formula & space group & theory & formation energy relative to the convex hull [meV/atom] & crystal binding energy relative to isolated atoms [eV atom⁻¹] & D_calc [g/cm3] & heat of formation with spin-orbit effects included [eV atom⁻¹] \\
\hline
BaCu2(TeO3)2Cl2 & #4 & DFT (r2SCAN) & 0.0 & 4.03 & 4.98 & -1.410 \\
Sr2RhPaO6 & #225 & DFT (r2SCAN) & 37 & 6.12 & 7.05 & -2.887 \\